## ZnAlPSe [R3m], Al vacancy, in the growth that favours it most
r2SCAN with HSE06 band edges results
remark: further charges may be stable
defect formation energy at mid-gap: 3.37 eV

## celsian-type Al2BaGe2O8, interstitial hydrogen, in the growth that favours it most
r2SCAN with HSE06 band edges results
defect formation energy at mid-gap: 0.64 eV

## PtSeSn [Pca21], bromine replacing selenium, in the growth that favours it most
r2SCAN with HSE06 band edges results
remark: further charges may be stable
defect formation energy at mid-gap: 0.81 eV

## bismuth iodide [P-31m], interstitial hydrogen, in the growth that favours it most
r2SCAN+rVV10 with HSE06 band edges results
defect formation energy at mid-gap: 1.52 eV

## Cu3La3Sb4 [I-43d], lanthanum on the copper site, in the growth that favours it most
r2SCAN with HSE06 band edges results
remark: further charges may be stable
defect formation energy at mid-gap: 5.30 eV

## tricalcium aluminate [I4/mmm], calcium self-interstitial, in the growth that favours it most
r2SCAN with HSE06 band edges results
remark: further charges may be stable
defect formation energy at mid-gap: 2.74 eV

## CdO2Zn [Pna21], aluminum replacing zinc, in the growth that favours it most
r2SCAN with HSE06 band edges results
remark: further charges may be stable; Its formation energy is below zero at every Fermi level, so either the crystal takes up this defect in bulk, or a competing phase that would limit it isn't listed
defect formation energy at mid-gap: -1.35 eV

## calcium tin oxide [Pnma], oxygen self-interstitial, in the growth that favours it most
r2SCAN with HSE06 band edges results
defect formation energy at mid-gap: 3.17 eV

## MgZnSe2 [I-42d], Li on Zn's site, in the growth that favours it most
r2SCAN+rVV10 with HSE06 band edges results
remark: further charges may be stable
defect formation energy at mid-gap: 0.11 eV

## Bi12GeO20 [I23], bismuth self-interstitial, in the growth that favours it most
r2SCAN with HSE06 band edges results
remark: further charges may be stable
defect formation energy at mid-gap: 2.19 eV

## BeGeN2 [Pna21], interstitial H, in the growth that favours it most
r2SCAN with HSE06 band edges results
defect formation energy at mid-gap: 2.31 eV

## wurtzite aluminum nitride [P63mc], indium replacing aluminum, in the growth that favours it most
r2SCAN with HSE06 band edges results
defect formation energy at mid-gap: 1.55 eV

## N2O3Zr3 [Cmcm], oxygen vacancy, site 8f at 0 0.04 0.12, in the growth that favours it most
r2SCAN with HSE06 band edges results
remark: further charges may be stable
defect formation energy at mid-gap: 1.26 eV

## CoO6Sr2Ta [Fm-3m], nickel replacing tantalum, in the growth that favours it most
r2SCAN with HSE06 band edges results
remark: further charges may be stable
defect formation energy at mid-gap: 1.50 eV

## Mg2SeTe [P3m1], selenium vacancy, in the growth that favours it most
r2SCAN+rVV10 with HSE06 band edges results
defect formation energy at mid-gap: 1.51 eV

## magnesium selenite [Pnma], lithium replacing magnesium, in the growth that favours it most
r2SCAN with HSE06 band edges results
remark: further charges may be stable
defect formation energy at mid-gap: -0.21 eV

## Ba2HfS2Se2 [I4/mmm], nitrogen replacing sulfur, in the growth that favours it most
r2SCAN+rVV10 with HSE06 band edges results
remark: further charges may be stable
defect formation energy at mid-gap: 1.81 eV

## dolomite CaMg(CO3)2 [R-3], Li on Ca's site, in the growth that favours it most
r2SCAN with HSE06 band edges results
remark: further charges may be stable
defect formation energy at mid-gap: -0.36 eV

## SSe3Sr4 [P4/mmm], chromium replacing strontium, site 2h at 0.5 0.5 0.25, in the growth that favours it most
r2SCAN+rVV10 with HSE06 band edges results
defect formation energy at mid-gap: 1.43 eV

## Ca2Se4Si [Pnma], selenium on the silicon site, in the growth that favours it most
r2SCAN+rVV10 with HSE06 band edges results
remark: further charges may be stable
defect formation energy at mid-gap: 1.79 eV

## Cd2O3Zn [Imm2], lithium replacing cadmium, in the growth that favours it most
r2SCAN with HSE06 band edges results
remark: further charges may be stable
defect formation energy at mid-gap: 1.35 eV

## GeSSe [P21/c], interstitial hydrogen, in the growth that favours it most
r2SCAN+rVV10 with HSE06 band edges results
remark: further charges may be stable
defect formation energy at mid-gap: 1.35 eV

## CoGeTe [Pbca], interstitial hydrogen, in the growth that favours it most
r2SCAN with HSE06 band edges results
defect formation energy at mid-gap: 1.41 eV

## Ba6S2SeTe3 [C2/m], fluorine replacing tellurium, site 4g at 0 0.34 0, in the growth that favours it most
r2SCAN+rVV10 with HSE06 band edges results
defect formation energy at mid-gap: 0.01 eV

## CaP2Sr [P-62m], selenium replacing phosphorus, site 4h at 1/3 2/3 0.31, in the growth that favours it most
r2SCAN+rVV10 with HSE06 band edges results
defect formation energy at mid-gap: 1.45 eV

## AgIn2PSe2 [I-4m2], phosphorus vacancy, in the growth that favours it most
r2SCAN+rVV10 with HSE06 band edges results
remark: further charges may be stable
defect formation energy at mid-gap: 2.23 eV

## MgSb2O4 [P42/mbc], N on O's site, site 8g at 0.18 0.68 0.25, in the growth that favours it most
r2SCAN with HSE06 band edges results
defect formation energy at mid-gap: 2.53 eV

## half-Heusler TiCoSb [F-43m], Co vacancy, in the growth that favours it most
r2SCAN with HSE06 band edges results
defect formation energy at mid-gap: 0.82 eV

## BiMg2O6P [Pnma], fluorine replacing oxygen, site 8d at 0.0 0.5 0.83, in the growth that favours it most
r2SCAN with HSE06 band edges results
defect formation energy at mid-gap: 0.42 eV

## In7AlP8 [F-43m], Si on Al's site, in the growth that favours it most
r2SCAN+rVV10 with HSE06 band edges results
defect formation energy at mid-gap: 0.25 eV

## monoclinic silicon arsenide [C2/m], nitrogen replacing arsenic, site 4i at 0.33 0 0.33, in the growth that favours it most
r2SCAN+rVV10 with HSE06 band edges results
defect formation energy at mid-gap: 1.65 eV

## 3R-MoS2 [R3m], Re on Mo's site, in the growth that favours it most
r2SCAN+rVV10 with HSE06 band edges results
defect formation energy at mid-gap: 0.73 eV